Calculated properties

crystal, symmetry, theory, result
PtCuIn₄, "P4/mmm, #123", r2SCAN, "Drude plasma frequency 7.18 eV; vF,rms 11.3 ×10⁵ m/s; bulk resistivity × electron mean free path 11.3 ×10⁻¹⁶ Ω m²; ωp,min 6.76 eV; maximum plasma energy ħω_p 7.38 eV; figure of merit ρλ along the optimal transport axis 10.6 ×10⁻¹⁶ Ω m²"
YGe₂, "Cmmm, #65", r2SCAN, "Drude plasma frequency 4.82 eV; vF,rms 7.01 ×10⁵ m/s; bulk resistivity × electron mean free path 16.4 ×10⁻¹⁶ Ω m²; ωp,min 2.57 eV; maximum plasma energy ħω_p 5.65 eV; figure of merit ρλ along the optimal transport axis 12.3 ×10⁻¹⁶ Ω m²"
Ti₂TaGe, "P4/mmm, #123", r2SCAN, "Drude plasma frequency 3.76 eV; vF,rms 3.30 ×10⁵ m/s; bulk resistivity × electron mean free path 12.5 ×10⁻¹⁶ Ω m²; ωp,min 3.42 eV; maximum plasma energy ħω_p 3.91 eV; figure of merit ρλ along the optimal transport axis 11.5 ×10⁻¹⁶ Ω m²"
inverse perovskite Sc₃AlN, -, r2SCAN, "Drude plasma frequency 3.08 eV; vF,rms 3.56 ×10⁵ m/s; bulk resistivity × electron mean free path 18.9 ×10⁻¹⁶ Ω m²"
LaPd4Cu, Cmmm, r2SCAN, "Drude plasma frequency 3.71 eV; vF,rms 4.58 ×10⁵ m/s; bulk resistivity × electron mean free path 18.9 ×10⁻¹⁶ Ω m²; ωp,min 3.23 eV; maximum plasma energy ħω_p 4.04 eV; figure of merit ρλ along the optimal transport axis 16.2 ×10⁻¹⁶ Ω m²"
Ni₅Zn₂Sb, "I4/mmm, #139", r2SCAN, "Drude plasma frequency 4.57 eV; vF,rms 4.31 ×10⁵ m/s; bulk resistivity × electron mean free path 10.8 ×10⁻¹⁶ Ω m²; ωp,min 4.30 eV; maximum plasma energy ħω_p 5.07 eV; figure of merit ρλ along the optimal transport axis 9.17 ×10⁻¹⁶ Ω m²"
NiRuZnAl, "Pmmm, #47", r2SCAN, "Drude plasma frequency 4.95 eV; vF,rms 5.23 ×10⁵ m/s; bulk resistivity × electron mean free path 11.6 ×10⁻¹⁶ Ω m²; ωp,min 3.97 eV; maximum plasma energy ħω_p 5.57 eV; figure of merit ρλ along the optimal transport axis 10.1 ×10⁻¹⁶ Ω m²"
ScCu₄Zn₂Al, "R3̄m, #166", r2SCAN, "Drude plasma frequency 5.77 eV; vF,rms 6.87 ×10⁵ m/s; bulk resistivity × electron mean free path 10.7 ×10⁻¹⁶ Ω m²; ωp,min 5.66 eV; maximum plasma energy ħω_p 5.83 eV; figure of merit ρλ along the optimal transport axis 10.4 ×10⁻¹⁶ Ω m²"
Co₃Ir₂Pt₂, "C2/m, #12", r2SCAN, "Drude plasma frequency 4.00 eV; vF,rms 3.11 ×10⁵ m/s; bulk resistivity × electron mean free path 10.8 ×10⁻¹⁶ Ω m²; ωp,min 3.88 eV; maximum plasma energy ħω_p 4.22 eV; figure of merit ρλ along the optimal transport axis 10.0 ×10⁻¹⁶ Ω m²"
Sc5GaAl4, P4/mmm, r2SCAN, "Drude plasma frequency 3.39 eV; vF,rms 4.75 ×10⁵ m/s; bulk resistivity × electron mean free path 21.5 ×10⁻¹⁶ Ω m²; ωp,min 3.09 eV; maximum plasma energy ħω_p 3.53 eV; figure of merit ρλ along the optimal transport axis 20.3 ×10⁻¹⁶ Ω m²"
Ag₄SiTe₅, "I4, #79", r²SCAN+rVV10, "Drude plasma frequency 3.65 eV; vF,rms 6.17 ×10⁵ m/s; bulk resistivity × electron mean free path 23.6 ×10⁻¹⁶ Ω m²; ωp,min 3.31 eV; maximum plasma energy ħω_p 4.25 eV; figure of merit ρλ along the optimal transport axis 18.3 ×10⁻¹⁶ Ω m²"
CaZnSi, "Pnma, #62", r2SCAN, "Drude plasma frequency 1.82 eV; vF,rms 4.45 ×10⁵ m/s; bulk resistivity × electron mean free path 70.6 ×10⁻¹⁶ Ω m²; ωp,min 1.56 eV; maximum plasma energy ħω_p 2.09 eV; figure of merit ρλ along the optimal transport axis 56.8 ×10⁻¹⁶ Ω m²"
Ca₂Pt₃, "Cmce, #64", r2SCAN, "Drude plasma frequency 3.43 eV; vF,rms 5.89 ×10⁵ m/s; bulk resistivity × electron mean free path 26.1 ×10⁻¹⁶ Ω m²; ωp,min 2.27 eV; maximum plasma energy ħω_p 4.39 eV; figure of merit ρλ along the optimal transport axis 17.4 ×10⁻¹⁶ Ω m²"
ZnCr₄Se₈, "F4̄3m, #216", r2SCAN, "Drude plasma frequency 0.73 eV; vF,rms 1.88 ×10⁵ m/s; bulk resistivity × electron mean free path 238 ×10⁻¹⁶ Ω m²; transport spin polarisation 71 %"
Zr6Ni2N, C2/m, r2SCAN, "Drude plasma frequency 2.83 eV; vF,rms 2.76 ×10⁵ m/s; bulk resistivity × electron mean free path 18.1 ×10⁻¹⁶ Ω m²; ωp,min 2.08 eV; maximum plasma energy ħω_p 3.47 eV; figure of merit ρλ along the optimal transport axis 12.8 ×10⁻¹⁶ Ω m²"
ScMg₂Zn₃, "P4/mmm, #123", r2SCAN, "Drude plasma frequency 5.46 eV; vF,rms 6.94 ×10⁵ m/s; bulk resistivity × electron mean free path 12.7 ×10⁻¹⁶ Ω m²; ωp,min 5.00 eV; maximum plasma energy ħω_p 5.68 eV; figure of merit ρλ along the optimal transport axis 12.4 ×10⁻¹⁶ Ω m²"